BiSbGeO$_{5}$ (No. 8) was studied in MACE-MPA-0+D3(BJ) (machine-learned potential), where its volume of the unit cell equals 466.1 Å³, its number of formula units Z equals 4 and its volume per atom equals 14.56 Å³.

AlNbO$_{4}$ (aluminum niobate) (No. 109) was studied in r²SCAN, where its unit cell volume equals 247.4 Å³, its number of atoms in the cell equals 24 and its volume per atom equals 10.31 Å³.

Within GGA-PBEsol, MnFe8Co3Pd4 (P4mm) is found to have a unit cell volume of 192.4 Å³ and a number of formula units Z of 1.

Within SevenNet-l3i5 (machine-learned potential), Ti3Ir2NiInAl2 (Amm2) is found to have a unit cell volume of 275.8 Å³, a number of atoms in the cell of 18 and a volume per atom of 15.32 Å³.